DFT results

MgInMoO₄ in Imma by r2SCAN+U shifted to the HSE06 gap => computed energy difference ΔE (absorption onset minus band gap) 1.37 eV, absorption threshold for vertical transitions at α = 10 μm⁻¹ 4.34 eV, direct absorption coefficient at 589 nm 0.00 per μm, ideal solar cell efficiency η (thickness L = 0.5 μm, direct absorption) 3.0 %
LiTlPb2Br6 in R3 by r2SCAN shifted to the HSE06 gap + SOC => computed energy difference ΔE (absorption onset minus band gap) 0.04 eV, absorption threshold for vertical transitions at α = 10 μm⁻¹ 3.12 eV, direct absorption coefficient at 589 nm 0.00 per μm, ideal solar cell efficiency η (thickness L = 0.5 μm, direct absorption) 11.1 %
Au₂SiTe₃ in Cc by r2SCAN+rVV10 shifted to the HSE06 gap => computed energy difference ΔE (absorption onset minus band gap) 0.01 eV, absorption threshold for vertical transitions at α = 10 μm⁻¹ 1.78 eV, direct absorption coefficient at 589 nm 23 per μm, ideal solar cell efficiency η (thickness L = 0.5 μm, direct absorption) 32.1 %
SrAg₂SiSeS₃ in P1 by r2SCAN shifted to the HSE06 gap => computed energy difference ΔE (absorption onset minus band gap) 1.34 eV, absorption threshold for vertical transitions at α = 10 μm⁻¹ 3.47 eV, direct absorption coefficient at 589 nm 0.080 per μm, ideal solar cell efficiency η (thickness L = 0.5 μm, direct absorption) 5.2 %
Ca₅NpN₅ in C2/m by r2SCAN shifted to the HSE06 gap => computed energy difference ΔE (absorption onset minus band gap) 0.09 eV, absorption threshold for vertical transitions at α = 10 μm⁻¹ 1.87 eV, direct absorption coefficient at 589 nm 6.8 per μm, ideal solar cell efficiency η (thickness L = 0.5 μm, direct absorption) 24.9 %
K₂La₂PaS₆ in C2/m by r2SCAN+rVV10 shifted to the HSE06 gap => computed energy difference ΔE (absorption onset minus band gap) 0.03 eV, absorption threshold for vertical transitions at α = 10 μm⁻¹ 2.14 eV, direct absorption coefficient at 589 nm 5.5 per μm, ideal solar cell efficiency η (thickness L = 0.5 μm, direct absorption) 18.0 %
CsHgCl₃ in P3₂ by r2SCAN+rVV10 shifted to the HSE06 gap => computed energy difference ΔE (absorption onset minus band gap) 0.58 eV, absorption threshold for vertical transitions at α = 10 μm⁻¹ 3.72 eV, direct absorption coefficient at 589 nm 0.00 per μm, ideal solar cell efficiency η (thickness L = 0.5 μm, direct absorption) 6.7 %
GeIrTe in P2₁ by r2SCAN shifted to the HSE06 gap => computed energy difference ΔE (absorption onset minus band gap) 0.34 eV, absorption threshold for vertical transitions at α = 10 μm⁻¹ 1.51 eV, direct absorption coefficient at 589 nm 29 per μm, ideal solar cell efficiency η (thickness L = 0.5 μm, direct absorption) 22.4 %
LuBi2O4I in P4/mmm by r2SCAN shifted to the HSE06 gap + SOC => computed energy difference ΔE (absorption onset minus band gap) 0.35 eV, absorption threshold for vertical transitions at α = 10 μm⁻¹ 3.09 eV, direct absorption coefficient at 589 nm 0.73 per μm, ideal solar cell efficiency η (thickness L = 0.5 μm, direct absorption) 15.7 %
BiGaAlSe₄ in P4/nnc by r2SCAN shifted to the HSE06 gap + SOC => computed energy difference ΔE (absorption onset minus band gap) 0.19 eV, absorption threshold for vertical transitions at α = 10 μm⁻¹ 2.34 eV, direct absorption coefficient at 589 nm 0.00 per μm, ideal solar cell efficiency η (thickness L = 0.5 μm, direct absorption) 15.0 %
Cu4NiSi2S7 in P1 by r2SCAN shifted to the HSE06 gap => computed energy difference ΔE (absorption onset minus band gap) 0.11 eV, absorption threshold for vertical transitions at α = 10 μm⁻¹ 1.82 eV, direct absorption coefficient at 589 nm 29 per μm, ideal solar cell efficiency η (thickness L = 0.5 μm, direct absorption) 27.3 %
LaAgO₃ in Pbcm by r2SCAN shifted to the HSE06 gap => computed energy difference ΔE (absorption onset minus band gap) 0.10 eV, absorption threshold for vertical transitions at α = 10 μm⁻¹ 3.14 eV, direct absorption coefficient at 589 nm 0.00 per μm, ideal solar cell efficiency η (thickness L = 0.5 μm, direct absorption) 6.5 %
RbAtBr₂ in R3̄m by r2SCAN shifted to the HSE06 gap + SOC => computed energy difference ΔE (absorption onset minus band gap) 0.51 eV, absorption threshold for vertical transitions at α = 10 μm⁻¹ 4.22 eV, direct absorption coefficient at 589 nm 0.00 per μm, ideal solar cell efficiency η (thickness L = 0.5 μm, direct absorption) 5.0 %
KAuH in C2/m by r2SCAN shifted to the HSE06 gap => computed energy difference ΔE (absorption onset minus band gap) 0.26 eV, absorption threshold for vertical transitions at α = 10 μm⁻¹ 3.58 eV, direct absorption coefficient at 589 nm 2.8 per μm, ideal solar cell efficiency η (thickness L = 0.5 μm, direct absorption) 22.7 %
MgCoCm2O6 in P21/c by r2SCAN+U shifted to the HSE06 gap => computed energy difference ΔE (absorption onset minus band gap) 0.12 eV, absorption threshold for vertical transitions at α = 10 μm⁻¹ 2.76 eV, direct absorption coefficient at 589 nm 0.00 per μm, ideal solar cell efficiency η (thickness L = 0.5 μm, direct absorption) 9.0 %
Cs₂Ac₂NpSe₆ in C2/m by r2SCAN+rVV10 shifted to the HSE06 gap => computed energy difference ΔE (absorption onset minus band gap) 0.20 eV, absorption threshold for vertical transitions at α = 10 μm⁻¹ 3.85 eV, direct absorption coefficient at 589 nm 0.00 per μm, ideal solar cell efficiency η (thickness L = 0.5 μm, direct absorption) 8.0 %
BiMg₃₀CoO₃₂ in P4/mmm by r2SCAN+U shifted to the HSE06 gap => computed energy difference ΔE (absorption onset minus band gap) 1.39 eV, absorption threshold for vertical transitions at α = 10 μm⁻¹ 4.97 eV, direct absorption coefficient at 589 nm 0.00 per μm, ideal solar cell efficiency η (thickness L = 0.5 μm, direct absorption) 0.4 %
Ca₂AsH in P4/nmm by r2SCAN shifted to the HSE06 gap => computed energy difference ΔE (absorption onset minus band gap) 0.79 eV, absorption threshold for vertical transitions at α = 10 μm⁻¹ 2.83 eV, direct absorption coefficient at 589 nm 0.00 per μm, ideal solar cell efficiency η (thickness L = 0.5 μm, direct absorption) 10.2 %
InCr3Te3 in P63/m by r2SCAN shifted to the HSE06 gap => computed energy difference ΔE (absorption onset minus band gap) 0.20 eV, absorption threshold for vertical transitions at α = 10 μm⁻¹ 1.38 eV, direct absorption coefficient at 589 nm 22 per μm, ideal solar cell efficiency η (thickness L = 0.5 μm, direct absorption) 24.8 %
Sr₂CaBiN in P4/mmm by r2SCAN+rVV10 shifted to the HSE06 gap => computed energy difference ΔE (absorption onset minus band gap) 0.05 eV, absorption threshold for vertical transitions at α = 10 μm⁻¹ 2.03 eV, direct absorption coefficient at 589 nm 12 per μm, ideal solar cell efficiency η (thickness L = 0.5 μm, direct absorption) 19.4 %
KCoFe₂Cl₈ in P1 by r2SCAN+U+rVV10 shifted to the HSE06 gap => computed energy difference ΔE (absorption onset minus band gap) 0.15 eV, absorption threshold for vertical transitions at α = 10 μm⁻¹ 3.03 eV, direct absorption coefficient at 589 nm 0.00 per μm, ideal solar cell efficiency η (thickness L = 0.5 μm, direct absorption) 11.5 %
RbBiCrI₆ in C2 by r2SCAN+U+rVV10 shifted to the HSE06 gap => computed energy difference ΔE (absorption onset minus band gap) 0.07 eV, absorption threshold for vertical transitions at α = 10 μm⁻¹ 4.39 eV, direct absorption coefficient at 589 nm 0.00 per μm, ideal solar cell efficiency η (thickness L = 0.5 μm, direct absorption) 3.0 %
SrYAgTe3 in P21/m by r2SCAN+rVV10 shifted to the HSE06 gap => computed energy difference ΔE (absorption onset minus band gap) 0.61 eV, absorption threshold for vertical transitions at α = 10 μm⁻¹ 2.84 eV, direct absorption coefficient at 589 nm 1.5 per μm, ideal solar cell efficiency η (thickness L = 0.5 μm, direct absorption) 16.6 %
Rb3Na2CuP2 in P63/mmc by r2SCAN+rVV10 shifted to the HSE06 gap => computed energy difference ΔE (absorption onset minus band gap) 0.58 eV, absorption threshold for vertical transitions at α = 10 μm⁻¹ 2.22 eV, direct absorption coefficient at 589 nm 6.2 per μm, ideal solar cell efficiency η (thickness L = 0.5 μm, direct absorption) 20.0 %
Na₂Ag₂USe₄ in C2/m by r2SCAN shifted to the HSE06 gap => computed energy difference ΔE (absorption onset minus band gap) 0.46 eV, absorption threshold for vertical transitions at α = 10 μm⁻¹ 2.90 eV, direct absorption coefficient at 589 nm 0.31 per μm, ideal solar cell efficiency η (thickness L = 0.5 μm, direct absorption) 14.5 %
Tl₅SbS₄Cl₂ in Amm2 by r2SCAN+rVV10 shifted to the HSE06 gap => computed energy difference ΔE (absorption onset minus band gap) 0.39 eV, absorption threshold for vertical transitions at α = 10 μm⁻¹ 2.33 eV, direct absorption coefficient at 589 nm 0.00 per μm, ideal solar cell efficiency η (thickness L = 0.5 μm, direct absorption) 14.0 %
Na₂Nb₃F₉ in C2/m by r2SCAN shifted to the HSE06 gap => computed energy difference ΔE (absorption onset minus band gap) 0.00 eV, absorption threshold for vertical transitions at α = 10 μm⁻¹ 2.23 eV, direct absorption coefficient at 589 nm 0.00 per μm
BaLuCuTe₂Se in Cmcm by r2SCAN+rVV10 shifted to the HSE06 gap => computed energy difference ΔE (absorption onset minus band gap) 0.70 eV, absorption threshold for vertical transitions at α = 10 μm⁻¹ 3.14 eV, direct absorption coefficient at 589 nm 1.1 per μm, ideal solar cell efficiency η (thickness L = 0.5 μm, direct absorption) 14.1 %
MgNi2Fe3Sb(PO4)6 in P1 by r2SCAN+U shifted to the HSE06 gap => computed energy difference ΔE (absorption onset minus band gap) 0.06 eV, absorption threshold for vertical transitions at α = 10 μm⁻¹ 4.29 eV, direct absorption coefficient at 589 nm 0.00 per μm, ideal solar cell efficiency η (thickness L = 0.5 μm, direct absorption) 7.6 %
GaCl in C2/m by r2SCAN+rVV10 shifted to the HSE06 gap => computed energy difference ΔE (absorption onset minus band gap) 0.07 eV, absorption threshold for vertical transitions at α = 10 μm⁻¹ 1.45 eV, ideal solar cell efficiency η (thickness L = 0.5 μm, direct absorption) 31.1 %
SnGeS₃ in P2₁/c by r2SCAN+rVV10 shifted to the HSE06 gap => computed energy difference ΔE (absorption onset minus band gap) 0.28 eV, absorption threshold for vertical transitions at α = 10 μm⁻¹ 3.11 eV, direct absorption coefficient at 589 nm 0.00 per μm, ideal solar cell efficiency η (thickness L = 0.5 μm, direct absorption) 12.1 %
Au(AsF₆)F in P2₁/c by r2SCAN+rVV10 shifted to the HSE06 gap => computed energy difference ΔE (absorption onset minus band gap) 0.00 eV, absorption threshold for vertical transitions at α = 10 μm⁻¹ 2.90 eV, direct absorption coefficient at 589 nm 0.00 per μm, ideal solar cell efficiency η (thickness L = 0.5 μm, direct absorption) 4.4 %